- Al1 Ca1 Ge1 Pd1 (space group R3m): GGA-PBEsol conventional cell volume (hexagonal axes) 245.8 Å³, number of atoms in the cell 12
- ceria (CeO2) (space group Fm-3m): HSE conventional cell volume 157.0 Å³, number of formula units Z 4
- Cr2 In1 S4 (space group Fd-3m): r²SCAN conventional cell volume 1119 Å³, number of formula units Z 8, volume per atom 19.99 Å³
- Mo1 S2 (space group P-6m2): rev-vdW-DF2 conventional cell volume 215.5 Å³, number of formula units Z 4
- LiV2S4 (space group F-43m): r2SCAN+rVV10 conventional cell volume (Z = 8) 976.6 Å³, volume per atom 17.44 Å³
- Br1 Cl2 Cs1 Sn1 (space group P2_1/c): r2SCAN+rVV10 conventional cell volume 699.4 Å³, number of atoms in the cell 20, volume per atom 34.97 Å³
- TlInS2-II: DFT-LDA conventional cell volume (hexagonal axes, 12 atoms) 274.5 Å³
- Al1 Mo2 Pt1 Ti1 W3 (space group P1): MACE-MPA-0 (machine-learned potential) conventional cell volume (Z = 1) 125.4 Å³, volume per atom 15.68 Å³